{"formula": "AgF2H", "sg": "P63/mmc", "xc": "r2SCAN", "conventional cell volume (Z = 2) [Å³]": 111.8}
{"formula": "LuZn2SbSO5", "sg": "P1", "xc": "r2SCAN", "conventional cell volume [Å³]": 130.2, "number of atoms in the cell": 10}